Ba₂Cu₃P₄ (barium copper phosphide) (Ibam) by HSE06 + spin-orbit coupling -> undoped Seebeck coefficient with scattering by density of states (300 K) -20 μV/K, undoped Seebeck coefficient with scattering by density of states (600 K) -27 μV/K, undoped Seebeck coefficient with scattering by density of states (900 K) -31 μV/K
Na₂AgAs (sodium silver arsenide) (Cmcm) by r2SCAN + spin-orbit coupling (remark: The undoped crystal's own electrons and holes change the coefficient by 10 μV/K or more up to 10¹⁸ per cm³ at 900 K, and the second set's often at heavier doping and lower temperature too. Those values hang on the gap, and on giving electrons and holes the same relaxation time. r2SCAN usually makes a gap too narrow. HSE06 gives these bands a gap of 1.22 eV) -> undoped Seebeck coefficient with scattering by density of states (600 K) -708 μV/K, undoped Seebeck coefficient with scattering by density of states (900 K) -510 μV/K
KPrTe₂ (potassium praseodymium telluride) (R-3m) by r2SCAN + spin-orbit coupling -> undoped Seebeck coefficient with scattering by density of states (600 K) 602 μV/K, undoped Seebeck coefficient with scattering by density of states (900 K) 307 μV/K
MgP₂ (magnesium phosphide) (Cmce) by HSE06 + spin-orbit coupling -> undoped Seebeck coefficient with scattering by density of states (900 K) -687 μV/K
α-SnSe (Pnma) by r2SCAN + spin-orbit coupling (remark: The undoped crystal's own electrons and holes change the coefficient by 10 μV/K or more up to 10¹⁸ per cm³ at 900 K, and the second set's often at heavier doping and lower temperature too. Those values hang on the gap, and on giving electrons and holes the same relaxation time. r2SCAN usually makes a gap too narrow. HSE06 gives these bands a gap of 1.01 eV) -> undoped Seebeck coefficient with scattering by density of states (600 K) -567 μV/K, undoped Seebeck coefficient with scattering by density of states (900 K) -378 μV/K
CuInZrSe3 (Cmcm) by r2SCAN + spin-orbit coupling (remark: The undoped crystal's own electrons and holes change the coefficient by 10 μV/K or more up to 10¹⁹ per cm³ at 600 K and up to 10²⁰ at 900 K, and the second set's often at heavier doping and lower temperature too. Those values hang on the gap, and on giving electrons and holes the same relaxation time. r2SCAN usually makes a gap too narrow. HSE06 gives these bands a gap of 0.78 eV) -> undoped Seebeck coefficient with scattering by density of states (300 K) 345 μV/K, undoped Seebeck coefficient with scattering by density of states (600 K) 139 μV/K, undoped Seebeck coefficient with scattering by density of states (900 K) 59 μV/K
ordered HgSn₀.₅Si₀.₅P₂ (I-4) by HSE06 + spin-orbit coupling -> undoped Seebeck coefficient with scattering by density of states (900 K) -622 μV/K
Ag₂HgGeS₄ (I-42m) by HSE06 + spin-orbit coupling -> undoped Seebeck coefficient with scattering by density of states (900 K) -656 μV/K
Sr₂CaAl₂As₄ (strontium calcium aluminum arsenide) (C2/m) by HSE06 + spin-orbit coupling -> undoped Seebeck coefficient with scattering by density of states (600 K) -551 μV/K, undoped Seebeck coefficient with scattering by density of states (900 K) -384 μV/K
ZrPdGe (zirconium palladium germanide) (Pnma) by HSE06 + spin-orbit coupling -> undoped Seebeck coefficient with scattering by density of states (300 K) -19 μV/K, undoped Seebeck coefficient with scattering by density of states (600 K) -31 μV/K, undoped Seebeck coefficient with scattering by density of states (900 K) -32 μV/K
ordered Mg₀.₁₂₅Zn₀.₈₇₅O (Cm) by r2SCAN + spin-orbit coupling -> undoped Seebeck coefficient with scattering by density of states (900 K) -832 μV/K
hexagonal GaTe by HSE06 + spin-orbit coupling -> undoped Seebeck coefficient with scattering by density of states (600 K) 233 μV/K, undoped Seebeck coefficient with scattering by density of states (900 K) 121 μV/K
SrBiGaO5 (C2/c) by r2SCAN + spin-orbit coupling -> undoped Seebeck coefficient with scattering by density of states (900 K) -880 μV/K
LiSr2Si3 (Fddd) by r2SCAN + spin-orbit coupling (remark: The undoped crystal's own electrons and holes change the coefficient by 10 μV/K or more up to 10²⁰ per cm³ at 300 K, up to 10²⁰ at 600 K and up to 10²¹ at 900 K, and the second set's often at heavier doping and lower temperature too. Those values, of which some even have their sign reversed, hang on the gap, and on giving electrons and holes the same relaxation time. r2SCAN usually makes a gap too narrow. HSE06 gives these bands no gap) -> undoped Seebeck coefficient with scattering by density of states (300 K) 14 μV/K, undoped Seebeck coefficient with scattering by density of states (600 K) 8 μV/K, undoped Seebeck coefficient with scattering by density of states (900 K) 7 μV/K
Bi4Se3S3 (Pmc21) by HSE06 + spin-orbit coupling -> undoped Seebeck coefficient with scattering by density of states (600 K) -518 μV/K, undoped Seebeck coefficient with scattering by density of states (900 K) -452 μV/K
NaCuTiS₃ (sodium copper titanium sulfide) (Pnma) by HSE06 + spin-orbit coupling -> undoped Seebeck coefficient with scattering by density of states (600 K) 448 μV/K, undoped Seebeck coefficient with scattering by density of states (900 K) 276 μV/K
rock-salt LaBi by HSE06 + spin-orbit coupling -> undoped Seebeck coefficient with scattering by density of states (300 K) -3 μV/K, undoped Seebeck coefficient with scattering by density of states (600 K) -2 μV/K, undoped Seebeck coefficient with scattering by density of states (900 K) -1 μV/K
beta-AuSe by HSE06 + spin-orbit coupling -> undoped Seebeck coefficient with scattering by density of states (300 K) -123 μV/K, undoped Seebeck coefficient with scattering by density of states (600 K) -134 μV/K, undoped Seebeck coefficient with scattering by density of states (900 K) -126 μV/K
ordered CuTe₀.₅Se₁.₅ (Cc) by r2SCAN + spin-orbit coupling (remark: The undoped crystal's own electrons and holes change the coefficient by 10 μV/K or more up to 10¹⁹ per cm³ at 600 K and up to 10²⁰ at 900 K, and the second set's often at heavier doping and lower temperature too. Those values hang on the gap, and on giving electrons and holes the same relaxation time. r2SCAN usually makes a gap too narrow. HSE06 gives these bands a gap of 0.97 eV) -> undoped Seebeck coefficient with scattering by density of states (300 K) -594 μV/K, undoped Seebeck coefficient with scattering by density of states (600 K) -307 μV/K, undoped Seebeck coefficient with scattering by density of states (900 K) -185 μV/K
half-Heusler HfPdSn by r2SCAN + spin-orbit coupling (remark: The undoped crystal's own electrons and holes change the coefficient by 10 μV/K or more up to 10¹⁹ per cm³ at 600 K and up to 10²⁰ at 900 K, and the second set's often at heavier doping and lower temperature too. Those values, of which some even have their sign reversed, hang on the gap, and on giving electrons and holes the same relaxation time. HSE06 gives these bands a gap of 0.57 eV) -> undoped Seebeck coefficient with scattering by density of states (300 K) -319 μV/K, undoped Seebeck coefficient with scattering by density of states (600 K) -148 μV/K, undoped Seebeck coefficient with scattering by density of states (900 K) -94 μV/K
BaMgBiF (P4/nmm) by r2SCAN + spin-orbit coupling (remark: The undoped crystal's own electrons and holes change the coefficient by 10 μV/K or more up to 10¹⁸ per cm³ at 900 K, and the second set's often at heavier doping and lower temperature too. Those values hang on the gap, and on giving electrons and holes the same relaxation time. r2SCAN usually makes a gap too narrow. HSE06 gives these bands a gap of 0.90 eV) -> undoped Seebeck coefficient with scattering by density of states (600 K) -342 μV/K, undoped Seebeck coefficient with scattering by density of states (900 K) -216 μV/K
CdZn₂O₃ (cadmium zinc oxide) (Cc) by r2SCAN + spin-orbit coupling (remark: The undoped crystal's own electrons and holes change the coefficient by 10 μV/K or more up to 10¹⁸ per cm³ at 600 K and up to 10¹⁹ at 900 K, and the second set's often at heavier doping and lower temperature too. Those values, of which some even have their sign reversed, hang on the gap, and on giving electrons and holes the same relaxation time. r2SCAN usually makes a gap too narrow. HSE06 gives these bands a gap of 1.72 eV) -> undoped Seebeck coefficient with scattering by density of states (300 K) -888 μV/K, undoped Seebeck coefficient with scattering by density of states (600 K) -411 μV/K, undoped Seebeck coefficient with scattering by density of states (900 K) -257 μV/K
PdAs2 (Pa-3) by HSE06 + spin-orbit coupling -> undoped Seebeck coefficient with scattering by density of states (300 K) 14 μV/K, undoped Seebeck coefficient with scattering by density of states (600 K) 10 μV/K, undoped Seebeck coefficient with scattering by density of states (900 K) 4 μV/K
ordered Sr₀.₅Ca₁.₅Ge (Pmc2₁) by r2SCAN + spin-orbit coupling (remark: The undoped crystal's own electrons and holes change the coefficient by 10 μV/K or more up to 10¹⁸ per cm³ at 600 K and up to 10¹⁹ at 900 K, and the second set's often at heavier doping and lower temperature too. Those values, of which some even have their sign reversed, hang on the gap, and on giving electrons and holes the same relaxation time. r2SCAN usually makes a gap too narrow. HSE06 gives these bands a gap of 0.81 eV) -> undoped Seebeck coefficient with scattering by density of states (600 K) -558 μV/K, undoped Seebeck coefficient with scattering by density of states (900 K) -380 μV/K
SrYAgS3 (C2/m) by HSE06 + spin-orbit coupling -> undoped Seebeck coefficient with scattering by density of states (900 K) -688 μV/K
Y₆PdBr₁₀ (yttrium palladium bromide) (P-1) by r2SCAN + spin-orbit coupling (remark: The undoped crystal's own electrons and holes change the coefficient by 10 μV/K or more up to 10¹⁹ per cm³ at 600 K and up to 10²⁰ at 900 K, and the second set's often at heavier doping and lower temperature too. Those values, of which some even have their sign reversed, hang on the gap, and on giving electrons and holes the same relaxation time. r2SCAN usually makes a gap too narrow. HSE06 gives these bands a gap of 0.72 eV) -> undoped Seebeck coefficient with scattering by density of states (300 K) -489 μV/K, undoped Seebeck coefficient with scattering by density of states (600 K) -283 μV/K, undoped Seebeck coefficient with scattering by density of states (900 K) -224 μV/K
SrSnTe₂ (strontium tin telluride) (P4/mmm) by r2SCAN + spin-orbit coupling (remark: The undoped crystal's own electrons and holes change the coefficient by 10 μV/K or more up to 10¹⁸ per cm³ at 600 K and up to 10¹⁹ at 900 K, and the second set's often at heavier doping and lower temperature too. Those values hang on the gap, and on giving electrons and holes the same relaxation time. r2SCAN usually makes a gap too narrow. HSE06 gives these bands a gap of 0.50 eV) -> undoped Seebeck coefficient with scattering by density of states (300 K) 210 μV/K, undoped Seebeck coefficient with scattering by density of states (600 K) 140 μV/K, undoped Seebeck coefficient with scattering by density of states (900 K) 89 μV/K
PbZrS₃ (lead zirconium sulfide) (Pnma) by r2SCAN + spin-orbit coupling -> undoped Seebeck coefficient with scattering by density of states (900 K) -57 μV/K